DFT-r2SCAN predicts that Li (Fm-3m) has a density of states at the Fermi energy of 0.47 per eV per atom. DFT-r2SCAN predicts that RbLiPdF6 (P312) has an electron effective mass m* of 20.00 m₀. PET-MAD-S 1.6 (machine-learned potential) predicts that Sn2Zr (#140) (remark: doubtful) has a shear modulus (VRH average) of 51.77 GPa, an E_Hill of 128.3 GPa, a VRH Poisson's ratio of 0.239, a polycrystalline P-wave velocity of 4.678 km/s, an isotropic aggregate VS of 2.738 km/s and a Debye temperature ΘD from the average sound velocity of 303.8 K. DFT-HSE06 predicts that LiLu2NbO6 (P21/c) has a unit cell dimension a of 5.255 Å, a cell parameter along the b axis of 5.505 Å, a cell length c of 9.433 Å, a density of 7.751 g/cm^3, a mean nearest-neighbour distance of 2.021 Å and a β (conventional cell) of 121.0 degrees. r2SCAN+U predicts that W2AlCoO8 (#2) has a C24 of 5.8 GPa, a C25 of -16.4 GPa, a C26 of -10.7 GPa, a C34 of -4.0 GPa, a C35 of -16.7 GPa and a C36 of -1.9 GPa. PET-MAD-S 1.6 (machine-learned potential) predicts that TiNb2TaC4 (Pmmm) has a volume of 11.0 A^3/atom. DFT-r2SCAN gives Sr2Au3Zn5 (P-4m2) a σ_abs/V for a small spherical nanoparticle in water at λ = 400–700 nm of 25 μm²/μm³ and a σ_abs/V for a small spherical nanoparticle in water at λ = 700–1350 nm of 4.0 μm²/μm³. r2SCAN+rVV10 gives ZrGaKCl6 (#102) a mean atoms-in-molecules (AIM) basin volume for K of 21.1 Å³, a mean atoms-in-molecules (AIM) basin volume for Ga of 24.1 Å³, a mean atoms-in-molecules (AIM) basin volume for Zr of 11.7 Å³ and a mean atoms-in-molecules (AIM) basin volume for Cl of 34.7 Å³. r2SCAN+rVV10 gives amorphous 56SnO2-32.1ZnO-8.3ZrO2-3.6In2O3 (mol%) (remark: a learned potential made the glass) a harmonic vibrational heat capacity per unit mass at 100 K of 0.175 J/(g K), a harmonic vibrational heat capacity per unit mass at 150 K of 0.258 J/(g K), a harmonic vibrational heat capacity per unit mass at 200 K of 0.322 J/(g K), a harmonic vibrational heat capacity per unit mass at 250 K of 0.370 J/(g K), a harmonic vibrational heat capacity per unit mass at 300 K of 0.404 J/(g K) and a harmonic vibrational heat capacity per unit mass at 400 K of 0.448 J/(g K). DFT-r2SCAN predicts that MgCd4S4Te (R3m) (+2.4% uniaxial strain along [0001], other dimensions held) has a total energy per atom referenced to zero strain of 4.138 meV atom⁻¹ and a stress along the uniaxial loading direction (positive for tension) of 2.061 GPa. r2SCAN+rVV10 gives rhombohedral GeSb2Te4(0001) on a TiO2(101) [I41/amd] substrate a work per unit area to separate the interface into two free surfaces of 0.27 J/m2, a minimum atom–atom distance between film and substrate of 3.03 Å and an interface dipole potential step ΔV of -0.55 eV. r2SCAN+U predicts that K3LiMn2Cl9 (P-3m1) has a mean atoms-in-molecules (AIM) basin volume for K of 22.2 Å³, a mean atoms-in-molecules (AIM) basin volume for Li of 3.6 Å³, a mean atoms-in-molecules (AIM) basin volume for Mn of 10.1 Å³ and a mean atoms-in-molecules (AIM) basin volume for Cl of 30.3 Å³. r2SCAN+rVV10 predicts that AlSb2Se2Cl4 (#2) has a C45 of 0.8 GPa, a C46 of -0.2 GPa and a C56 of -0.1 GPa. r2SCAN+rVV10 predicts that C14H10O4N2 (#2) has a nitrogen 2p occupation number per atom of 3.2 and an occupied N 2p band centre relative to the VBM of -4.16 eV. DFT-r2SCAN gives KScC2O6 (#148) a NN C–O separation of 1.28 Å, a NN Sc–O separation of 2.09 Å and a NN K–O separation of 2.77 Å. DFT-r2SCAN gives Bi20Ag9CrNa10Cs40 (#2) (remark: the magnetic order is undecided) a largest atom-resolved magnetic moment of 4.18 μB.